Sr3Ag6Sb5 (Pmmn, No. 59) / r2SCAN+rVV10 / hull distance: 31 meV per atom / cohesive energy Ec: 3.30 eV per atom / N(EF): 0.30 per eV per atom / band value of the electronic specific heat coefficient: 9.9 mJ/(mol K²) / density ρ: 7.17 g/cc / heat of formation with spin-orbit effects included: -0.530 eV per atom
Y2AuP2O (C2/m, No. 12) / DFT-r2SCAN / hull distance: 68 meV per atom / cohesive energy Ec: 5.42 eV per atom / N(EF): 0.05 per eV per atom / band value of the electronic specific heat coefficient: 0.66 mJ/(mol K²) / density ρ: 6.70 g/cc / heat of formation with spin-orbit effects included: -1.883 eV per atom
Sc2PdGe (Fm-3m) / DFT-r2SCAN / hull distance: 86 meV per atom / cohesive energy Ec: 4.85 eV per atom / N(EF): 0.53 per eV per atom / band value of the electronic specific heat coefficient: 5.00 mJ/(mol K²) / density ρ: 6.11 g/cc
BaCaFeN2 (C2/m, No. 12) / DFT-r2SCAN / heat capacity Cv at 50 K: 25.0 J/(mol K) / heat capacity Cv at 100 K: 56.0 J/(mol K) / heat capacity Cv at 200 K: 90.5 J/(mol K) / heat capacity Cv at 298 K: 105.0 J/(mol K) / heat capacity Cv at 600 K: 119.0 J/(mol K) / heat capacity Cv at 1000 K: 122.5 J/(mol K)
ZrPdPt4 (Cmcm, No. 63) / DFT-r2SCAN / hull distance: 11 meV per atom / cohesive energy Ec: 6.18 eV per atom / N(EF): 0.57 per eV per atom / band value of the electronic specific heat coefficient: 8.10 mJ/(mol K²) / density ρ: 17.01 g/cc / heat of formation with spin-orbit effects included: -0.730 eV per atom
Be2B2O5 (Cm) / r2SCAN, harmonic / edge wavenumber ratio ν_high/ν_low for the first gap in the r2SCAN lattice vibration spectrum (1 in the absence of a gap): 1 / vibrational zero-point energy at the r²SCAN level: 127.1 meV per atom / S_vib(298 K, r2SCAN): 58.5 J/(mol K)
CoNi12Ag3 (P4/mmm, No. 123) / PBEsol+DMFT / electronic specific heat coefficient Cel/T: 312.2 mJ/(mol K²)
Pd4Pt3Zn (C2/m, No. 12) / DFT-r2SCAN / hull distance: 32 meV per atom / cohesive energy Ec: 4.54 eV per atom / N(EF): 1.33 per eV per atom / band value of the electronic specific heat coefficient: 25.04 mJ/(mol K²) / density ρ: 15.03 g/cc / heat of formation with spin-orbit effects included: -0.184 eV per atom
Cu2MoBr6 (R-3, No. 148), cell parameters taken from Cu2MoCl6 / PBEsol+DMFT / electronic specific heat coefficient Cel/T: 44.595 mJ/(mol K²)
LaMgZn5 (Pnma, No. 62) / DFT-r2SCAN / hull distance: 0.0 meV per atom / cohesive energy Ec: 2.18 eV per atom / N(EF): 0.41 per eV per atom / band value of the electronic specific heat coefficient: 6.72 mJ/(mol K²) / density ρ: 6.41 g/cc
Ru2IrSi3 (P4/mmm, No. 123) / PBEsol+DMFT / electronic specific heat coefficient Cel/T: 7.662 mJ/(mol K²)
Zr4InC2Te (P-6m2, No. 187) / DFT-r2SCAN / hull distance: 29 meV per atom / cohesive energy Ec: 6.25 eV per atom / N(EF): 0.19 per eV per atom / band value of the electronic specific heat coefficient: 3.52 mJ/(mol K²) / density ρ: 7.15 g/cc / heat of formation with spin-orbit effects included: -0.919 eV per atom